Simulation summary

We ran r2SCAN+rVV10 with HSE06 band edges on Pb on Bi's site in Cs3Bi2Br9 (P-3m1) (in the growth that favours it most) and found that its defect formation enthalpy with the Fermi energy at midgap is 0.69 eV.

When the point defect V_Tb in TbHo3S6 (P2_1/m, no. 11) (in the growth that favours it most) is calculated with r2SCAN with HSE06 band edges (remark: further charges may be stable), the defect formation enthalpy with the Fermi energy at midgap is 2.10 eV.

When Ti vacancy in HfTiO4 (P-1) (in the growth that favours it most) is calculated with r2SCAN with HSE06 band edges, the defect formation enthalpy with the Fermi energy at midgap is 4.57 eV.

We ran r2SCAN with HSE06 band edges on the point defect Si_Ga in Na2Ga2GeO6 (C2/m, no. 12) (in the growth that favours it most) (remark: further charges may be stable) and found that its defect formation enthalpy with the Fermi energy at midgap is 0.51 eV.

We ran r2SCAN+rVV10 with HSE06 band edges on the point defect F_Se in ordered Mg0.5Cd0.5Te0.75Se0.25 (C2, no. 5) (in the growth that favours it most) and found that its defect formation enthalpy with the Fermi energy at midgap is 1.13 eV.

When the point defect Al_Si in Ag2CdSiTe2Se2 (C2, no. 5) (in the growth that favours it most) is calculated with r2SCAN+rVV10 with HSE06 band edges, the defect formation enthalpy with the Fermi energy at midgap is 0.28 eV.

When K on Rb's site in Rb3Tl2I5 (C2/m) (site 2a at 0 0 0, in the growth that favours it most) is calculated with r2SCAN+rVV10 with HSE06 band edges, the defect formation enthalpy with the Fermi energy at midgap is -0.01 eV.

When the point defect V_S in CuInSeS (Cc, no. 9) (in the growth that favours it most) is calculated with r2SCAN with HSE06 band edges, the defect formation enthalpy with the Fermi energy at midgap is 1.36 eV.